compound	symmetry	theory	result
YCsO₂	P6₃/mmc	DFT-r2SCAN	volume of the conventional unit cell 165.7 Å³; number of atoms in the cell 8
Sc₂HfN	Immm	DFT-r2SCAN	unit cell volume 145.0 Å³; number of formula units Z 2; volume per atom 18.12 Å³
Ga4NAs2P	R3m	DFT-r2SCAN	unit cell volume (hexagonal axes, 24 atoms) 461.1 Å³
Zn₃Cd	Pm-3m	DFT-PBEsol	unit cell volume 63.87 Å³; number of formula units Z 1
V₄Al	R-3m	DFT-r2SCAN	unit cell volume (hexagonal axes) 846.0 Å³; number of formula units Z 12; volume per atom 14.10 Å³
Sr₂NiTaO₆	C2/c	r2SCAN+U	unit cell volume 483.6 Å³; number of formula units Z 4; volume per atom 12.09 Å³
VAg3	Pm-3m	r2SCAN+rVV10	unit cell volume 68.00 Å³; number of atoms in the cell 4
Y₃NiSi₃	Imm2	DFT-r2SCAN	conventional cell volume (Z = 2) 284.9 Å³
MnCoSb₄	P2/m	MACE-MPA-0 (machine-learned potential)	volume of the conventional unit cell 127.5 Å³; number of formula units Z 1; volume per atom 21.25 Å³
Hf₂Pd₂Au	I4/mmm	DFT-r2SCAN	unit cell volume 179.1 Å³; number of formula units Z 2
SnBr2	Fm-3m	vdW-DF-cx	unit cell volume 374.3 Å³; number of formula units Z 4
Sc₃Pt₂Ga₉	Immm	DFT-r2SCAN	unit-cell volume 476.3 Å³; number of atoms in the cell 28
KHfZr₂O₂N₂	R3m	DFT-r2SCAN	cell volume V (hexagonal axes, 24 atoms) 312.7 Å³; volume per atom 13.03 Å³
Ni₃V₂O₈	P2₁/c	DFT-r2SCAN	volume of the conventional unit cell 288.6 Å³; number of formula units Z 2
TlSnBr₃	R-3	rVV10	unit cell volume (hexagonal axes, 30 atoms) 1145 Å³
ordered Ge₀.₂₅Si₀.₇₅O₂	C2/m	DFT-PBE	unit cell volume 204.6 Å³; number of atoms in the cell 24
ordered Sn₀.₅Ge₀.₅Se₀.₅Te₀.₅	Pmc2₁	SCAN+rVV10	unit cell volume 223.0 Å³; number of atoms in the cell 8
NaCa2OsO6	P21/c	r2SCANh	conventional cell volume (20 atoms) 246.8 Å³; volume per atom 12.34 Å³
rocksalt LaP	-	DFT-r2SCAN	cell volume V (Z = 4) 223.9 Å³
HoTl	P4/mmm	DFT-PBE	unit cell volume (2 atoms) 53.88 Å³
kesterite Ag₂ZnSnS₄	-	DFT-r2SCAN	unit cell volume (16 atoms) 367.7 Å³; volume per atom 22.98 Å³
SeO₂	C2/c	PBEsol+D3(BJ)	unit cell volume (Z = 4) 175.5 Å³; volume per atom 14.63 Å³
GdMnRuPb2	I-4m2	DFT-PBEsol	volume of the conventional unit cell 218.4 Å³; number of formula units Z 2
LaInS₃	Pnma	DFT (LDA)	unit cell volume (Z = 4) 448.5 Å³; volume per atom 22.43 Å³